Computed values

According to PET-OMat-S (machine-learned potential), lead metastannate [R3c] has a unit cell volume (hexagonal axes) of 425.9 Å³ and a number of atoms in the cell of 30.

According to r2SCAN, zinc indium nitride (Zn3InN3) [Cmc2_1] has a unit cell volume of 753.8 Å³, a number of atoms in the cell of 56 and a volume per atom of 13.46 Å³.

At the PET-MAD-S 1.6 (machine-learned potential) level, intermetallic Rh2CdSn [Fm-3m] shows a conventional cell volume of 263.4 Å³, a number of formula units Z of 4 and a volume per atom of 16.46 Å³.

At the r2SCAN level, calcium palladium zirconium oxide (Ca2PdZrO6) [R3] shows a unit-cell volume (hexagonal axes, 30 atoms) of 392.7 Å³.

According to r2SCAN+rVV10, C8H8Br2CoN2S2 [C2/c] has a cell volume V (Z = 4) of 1185 Å³.

According to r2SCAN, lutetium monochloride [P-6m2] has a unit cell volume of 42.48 Å³ and a number of formula units Z of 1.

At the r2SCAN level, Ta4Ir5Sb5 [I-4] shows a unit cell volume of 589.1 Å³, a number of atoms in the cell of 28 and a volume per atom of 21.04 Å³.

At the r2SCAN+U level, Ba3Mn2O7 [I4/mmm] shows a conventional cell volume of 324.5 Å³ and a number of formula units Z of 2.

According to r2SCAN+SOC, rubidium lithium fluoride (RbLi2F3) [Immm] has a unit cell volume of 145.5 Å³, a number of atoms in the cell of 12 and a volume per atom of 12.12 Å³.

At the r2SCAN level, neodymium platinum silicide (Nd2PtSi2) [C2/m] shows a unit cell volume (20 atoms) of 453.0 Å³ and a volume per atom of 22.65 Å³.

At the r2SCAN+U+rVV10 level, rubidium molybdenum chloride (Rb3Mo2Cl9) [P6_3/mmc] shows a volume of the unit cell of 763.0 Å³ and a number of atoms in the cell of 28.

At the r2SCAN level, zinc indium chromium nitride (Zn3In36CrN40) [Pm] shows a unit cell volume (80 atoms) of 1226 Å³.

According to PBEsol, intermetallic Ga2Cu [Fm-3m] has a conventional cell volume (12 atoms) of 189.5 Å³.

According to r2SCAN, Sc4GeSbTe2 [P2/m] has a unit-cell volume of 195.9 Å³, a number of formula units Z of 1 and a volume per atom of 24.49 Å³.

At the PBEsol level, HHgOF [Pmn21] shows a unit cell volume (Z = 2) of 98.91 Å³.

According to LDA, tin lead titanium oxide (SnPbTi2O6) [P4mm] (remark: doubtful: it relaxed to a cell whose proportions differ from the given one's by over 8%) has a volume of the conventional unit cell of 122.2 Å³ and a number of formula units Z of 1.